Computed values

Sc3Hg4Cd [R-3m] by DFT-r2SCAN -> energy above hull 0.0 meV/atom, cohesive energy 2.29 eV/atom, states at Fermi level 0.53 per eV per atom, unenhanced Sommerfeld coefficient 10.00 mJ/(mol K²), density 10.26 g/cm³, formation energy with spin-orbit coupling -0.474 eV/atom
Ba2Mn2NpN6 [R-3m] by DFT-r2SCAN -> energy above hull 40 meV/atom, cohesive energy 4.87 eV/atom, states at Fermi level 0.31 per eV per atom, unenhanced Sommerfeld coefficient 8.1 mJ/(mol K²), density 6.76 g/cm³, formation energy with spin-orbit coupling -0.928 eV/atom
Fe2MnAl [Immm] by DFT-r2SCAN -> energy above hull 75 meV/atom, cohesive energy 4.15 eV/atom, states at Fermi level 0.59 per eV per atom, unenhanced Sommerfeld coefficient 5.60 mJ/(mol K²), density 6.37 g/cm³
YMn5Si3 [Cmcm] by DFT-r2SCAN -> energy above hull 107 meV/atom, cohesive energy 4.18 eV/atom, states at Fermi level 0.50 per eV per atom, unenhanced Sommerfeld coefficient 10.71 mJ/(mol K²), density 5.42 g/cm³
CaY2CBi [P4/mmm] by DFT-r2SCAN -> energy above hull 69 meV/atom, cohesive energy 4.71 eV/atom, states at Fermi level 0.42 per eV per atom, unenhanced Sommerfeld coefficient 4.95 mJ/(mol K²), density 6.04 g/cm³, formation energy with spin-orbit coupling -0.648 eV/atom
Rh2Pd3Pt3 [Pmmm] by DFT-r2SCAN -> energy above hull 49 meV/atom, cohesive energy 5.01 eV/atom, states at Fermi level 1.32 per eV per atom, unenhanced Sommerfeld coefficient 24.96 mJ/(mol K²), density 15.54 g/cm³, formation energy with spin-orbit coupling 0.009 eV/atom
V2MoRh3 [P4/mmm] by DFT-r2SCAN -> energy above hull 35 meV/atom, cohesive energy 5.54 eV/atom, states at Fermi level 0.91 per eV per atom, unenhanced Sommerfeld coefficient 12.84 mJ/(mol K²), density 10.19 g/cm³
MoFe4Ru [F-43m] by DFT-r2SCAN -> energy above hull 150 meV/atom, cohesive energy 4.96 eV/atom, states at Fermi level 1.11 per eV per atom, unenhanced Sommerfeld coefficient 15.72 mJ/(mol K²), density 9.23 g/cm³